Simulation summary

Q: What does rev-vdW-DF2 give for rhombohedral scandium trichloride (R-3)?
A: The unit cell volume (hexagonal axes, 24 atoms) is 615.4 Å³.

Task: estimate the PET-OMAD-S (machine-learned potential) result for trigonal SrInAl₂Sb (P3m1).
Answer: unit cell volume (5 atoms) 137.0 Å³

Q: What does PBEsol+SOC give for tetragonal HfTiNbSn (P4mm)?
A: The unit cell volume is 75.65 Å³ and the number of atoms in the cell is 4.

Q: What does r2SCAN give for rhombohedral Cs₃PtF (R-3c)?
A: The unit cell volume (hexagonal axes, Z = 6) is 1072 Å³.

Task: estimate the r2SCAN result for monoclinic Na₃ScCl₆ (P2₁/c).
Answer: unit cell volume 470.0 Å³ and number of atoms in the cell 20

Q: What does rigid-ion Morse (force field) give for orthorhombic zinc monoxide (Cmc2₁)?
A: The unit cell volume (Z = 4) is 93.04 Å³.

Task: estimate the r2SCAN result for cubic Y₁₅CrAu₁₆ (Fm-3m).
Answer: unit cell volume 2909 Å³ and number of atoms in the cell 128

Task: estimate the PBE result for α-MoB2 (P6/mmm).
Answer: unit cell volume 26.41 Å³ and number of formula units Z 1

Q: What does PBEsol give for hexagonal Y₂SSe₂ (P-6m2)?
A: The unit cell volume is 144.8 Å³ and the number of atoms in the cell is 5.

Task: estimate the r2SCAN+D3(BJ) result for rhombohedral HfZrVTe₆ (R3).
Answer: unit cell volume (hexagonal axes) 778.3 Å³ and number of formula units Z 3

Task: estimate the r2SCAN result for hexagonal RhIn₂ (P-62m).
Answer: unit cell volume 172.3 Å³, number of formula units Z 3 and volume per atom 19.14 Å³

Q: What does r2SCAN give for L12-ordered AgAu₃?
A: The unit cell volume is 69.76 Å³ and the number of atoms in the cell is 4.